First-principles data

SrAsF₅ (Pbcm, orthorhombic); r²SCAN; hydrostatic pressure coefficient of the energy gap: 20.1 meV/GPa; computed dE_g/d ln V: -0.82 eV; computed logarithmic volume derivative of the minimum direct bandgap: -0.55 eV; bulk modulus: 40.8 GPa
dicalcium nitride hydride (Ca₂NH) (Fd-3m, cubic); r²SCAN; hydrostatic pressure coefficient of the energy gap: 5.6 meV/GPa; computed dE_g/d ln V: -0.33 eV; computed logarithmic volume derivative of the minimum direct bandgap: -0.49 eV; bulk modulus: 59.0 GPa
Ca₅Mo₂N₇ (P-1, triclinic); r²SCAN; hydrostatic pressure coefficient of the energy gap: 0.4 meV/GPa; computed dE_g/d ln V: -0.04 eV; computed logarithmic volume derivative of the minimum direct bandgap: 0.04 eV; bulk modulus: 82.4 GPa
half-Heusler TaIrGe; r²SCAN; hydrostatic pressure coefficient of the energy gap: -2.9 meV/GPa; computed dE_g/d ln V: 0.64 eV; computed logarithmic volume derivative of the minimum direct bandgap: 0.15 eV; bulk modulus: 216 GPa
K2VO2F3 (Pnma); r²SCAN; hydrostatic pressure coefficient of the energy gap: 0.5 meV/GPa; computed dE_g/d ln V: -0.02 eV; computed logarithmic volume derivative of the minimum direct bandgap: -0.02 eV; bulk modulus: 39.0 GPa
CaGe₂P₂ (P4₂mc, tetragonal); r²SCAN; hydrostatic pressure coefficient of the energy gap: -55.5 meV/GPa; computed dE_g/d ln V: 2.99 eV; computed logarithmic volume derivative of the minimum direct bandgap: 4.82 eV; bulk modulus: 53.9 GPa
Li₅AuO₄ (C2/m, monoclinic); r²SCAN; hydrostatic pressure coefficient of the energy gap: 20.8 meV/GPa; computed dE_g/d ln V: -1.73 eV; computed logarithmic volume derivative of the minimum direct bandgap: -1.73 eV; bulk modulus: 83.2 GPa
Ti3O5 (Cmc21); r2SCAN+U; hydrostatic pressure coefficient of the energy gap: -14.9 meV/GPa; computed dE_g/d ln V: 2.65 eV; computed logarithmic volume derivative of the minimum direct bandgap: 2.55 eV; relative change in magnetic moment per unit volumetric strain, (dM/M)/(dV/V): 0.27; bulk modulus: 178 GPa
C17H16OS (P-1); r2SCAN+rVV10; hydrostatic pressure coefficient of the energy gap: -58.5 meV/GPa; computed dE_g/d ln V: 0.68 eV; computed logarithmic volume derivative of the minimum direct bandgap: 0.78 eV; bulk modulus: 11.6 GPa
Sb8Se3S9 (P-1); r2SCAN+rVV10; hydrostatic pressure coefficient of the energy gap: -23.2 meV/GPa; computed dE_g/d ln V: 0.60 eV; bulk modulus: 26.1 GPa
In₂GeSe₄ (C2/m, monoclinic); r2SCAN+rVV10; hydrostatic pressure coefficient of the energy gap: -26.5 meV/GPa; computed dE_g/d ln V: 1.36 eV; computed logarithmic volume derivative of the minimum direct bandgap: 5.56 eV; bulk modulus: 51.4 GPa
Mn₂GaCr₃Se₈ (R-3m, rhombohedral); r²SCAN; hydrostatic pressure coefficient of the energy gap: -8.8 meV/GPa; computed dE_g/d ln V: 0.63 eV; computed logarithmic volume derivative of the minimum direct bandgap: 0.63 eV; relative change in magnetic moment per unit volumetric strain, (dM/M)/(dV/V): 0.34; bulk modulus: 72.0 GPa
cesium cadmium tribromide (CsCdBr₃) (P6₃/mmc, hexagonal); r2SCAN+rVV10; hydrostatic pressure coefficient of the energy gap: -15.4 meV/GPa; computed dE_g/d ln V: 0.28 eV; computed logarithmic volume derivative of the minimum direct bandgap: 0.28 eV; bulk modulus: 17.9 GPa
cuprous phosphate (Cu₃PO₄) (P-3m1, trigonal); r²SCAN; hydrostatic pressure coefficient of the energy gap: -37.3 meV/GPa; computed dE_g/d ln V: 2.09 eV; computed logarithmic volume derivative of the minimum direct bandgap: 1.59 eV; bulk modulus: 56.2 GPa
PbTiO3 (C2/c); r²SCAN; hydrostatic pressure coefficient of the energy gap: -23.4 meV/GPa; computed dE_g/d ln V: 0.83 eV; computed logarithmic volume derivative of the minimum direct bandgap: 1.95 eV; bulk modulus: 35.5 GPa [lab value: PbTiO3 (tetragonal perovskite, P4mm): bulk modulus = 82.4 GPa (Birch-Murnaghan fit, K0' assumed 4.0, X-ray diffraction compression)]
Rb2MoO3(SeO3) (Pnma); r²SCAN; hydrostatic pressure coefficient of the energy gap: -87.4 meV/GPa; computed dE_g/d ln V: 2.30 eV; computed logarithmic volume derivative of the minimum direct bandgap: 2.09 eV; bulk modulus: 26.3 GPa
ScSbTe (Pnma, orthorhombic); r2SCAN+rVV10; hydrostatic pressure coefficient of the energy gap: -22.3 meV/GPa; computed dE_g/d ln V: 1.53 eV; computed logarithmic volume derivative of the minimum direct bandgap: 0.81 eV; bulk modulus: 68.5 GPa
BaBiO₂(NO₃) (Cm, monoclinic); r²SCAN; hydrostatic pressure coefficient of the energy gap: -94.1 meV/GPa; computed dE_g/d ln V: 3.52 eV; computed logarithmic volume derivative of the minimum direct bandgap: 3.35 eV; bulk modulus: 37.4 GPa
CrTa₃(PO₄)₆ (R3, rhombohedral); r2SCAN+U; hydrostatic pressure coefficient of the energy gap: -5.9 meV/GPa; computed dE_g/d ln V: 0.40 eV; computed logarithmic volume derivative of the minimum direct bandgap: 0.48 eV; relative change in magnetic moment per unit volumetric strain, (dM/M)/(dV/V): -0.05; bulk modulus: 68.1 GPa
C₆H₄Br₂ (P2₁/c, monoclinic); r2SCAN+rVV10; hydrostatic pressure coefficient of the energy gap: -131 meV/GPa; computed dE_g/d ln V: 1.38 eV; computed logarithmic volume derivative of the minimum direct bandgap: 0.04 eV; bulk modulus: 10.5 GPa
Pb₄ScTa₃O₁₃ (R3m, rhombohedral); r²SCAN; hydrostatic pressure coefficient of the energy gap: -1.4 meV/GPa; computed dE_g/d ln V: 0.16 eV; computed logarithmic volume derivative of the minimum direct bandgap: 1.37 eV; bulk modulus: 115 GPa
La₃CuCo₂O₉ (P-3c1, trigonal); r2SCAN+U; hydrostatic pressure coefficient of the energy gap: -4.1 meV/GPa; computed dE_g/d ln V: 0.70 eV; computed logarithmic volume derivative of the minimum direct bandgap: -0.23 eV; relative change in magnetic moment per unit volumetric strain, (dM/M)/(dV/V): 0.90; bulk modulus: 171 GPa
Pb3(PO4)2 (C2/c); r²SCAN; hydrostatic pressure coefficient of the energy gap: 37.6 meV/GPa; computed dE_g/d ln V: -1.46 eV; computed logarithmic volume derivative of the minimum direct bandgap: -1.46 eV; bulk modulus: 38.8 GPa [lab value: Pb3(PO4)2 (trigonal high-pressure phase, R-3m): bulk modulus = 43.93 GPa (298 K, fit to data at 1.8-6 GPa, extrapolated to zero pressure, compression)]
AgBi₆O₄(AsO₄)₄ (P-1, triclinic); r²SCAN; hydrostatic pressure coefficient of the energy gap: -10.7 meV/GPa; computed dE_g/d ln V: 0.63 eV; bulk modulus: 58.9 GPa
AgCuCdSiTe₄ (I-4, tetragonal); r2SCAN+rVV10; hydrostatic pressure coefficient of the energy gap: 60.0 meV/GPa; computed dE_g/d ln V: -3.13 eV; computed logarithmic volume derivative of the minimum direct bandgap: -3.13 eV; bulk modulus: 52.2 GPa
BaIn₂F₈ (C2/m, monoclinic); r²SCAN; hydrostatic pressure coefficient of the energy gap: 61.0 meV/GPa; computed dE_g/d ln V: -6.34 eV; computed logarithmic volume derivative of the minimum direct bandgap: -6.50 eV; bulk modulus: 104 GPa
HfRuZn4 (F-43m); r²SCAN; hydrostatic pressure coefficient of the energy gap: 2.5 meV/GPa; computed dE_g/d ln V: -0.40 eV; computed logarithmic volume derivative of the minimum direct bandgap: -0.40 eV; bulk modulus: 161 GPa
C₃₀H₂₄MnN₄O₈ (P-1, triclinic); r2SCAN+rVV10; hydrostatic pressure coefficient of the energy gap: -142 meV/GPa; computed dE_g/d ln V: 1.91 eV; computed logarithmic volume derivative of the minimum direct bandgap: 1.91 eV; relative change in magnetic moment per unit volumetric strain, (dM/M)/(dV/V): -0.01; bulk modulus: 13.4 GPa
LaTeCl (P4/nmm, tetragonal); r2SCAN+rVV10; hydrostatic pressure coefficient of the energy gap: -50.7 meV/GPa; computed dE_g/d ln V: 3.17 eV; computed logarithmic volume derivative of the minimum direct bandgap: 3.17 eV; bulk modulus: 62.5 GPa
C16H30N2O4 (C2); r2SCAN+rVV10; hydrostatic pressure coefficient of the energy gap: 268 meV/GPa; computed dE_g/d ln V: -2.82 eV; computed logarithmic volume derivative of the minimum direct bandgap: -2.82 eV; bulk modulus: 10.5 GPa
SrIn₂SnO₆ (R-3, rhombohedral); r²SCAN; hydrostatic pressure coefficient of the energy gap: 37.6 meV/GPa; computed dE_g/d ln V: -3.35 eV; computed logarithmic volume derivative of the minimum direct bandgap: -3.29 eV; bulk modulus: 89.0 GPa
Mg₄SiS₆ (Cc, monoclinic); r²SCAN; hydrostatic pressure coefficient of the energy gap: 7.0 meV/GPa; computed dE_g/d ln V: -0.29 eV; computed logarithmic volume derivative of the minimum direct bandgap: -0.29 eV; bulk modulus: 40.7 GPa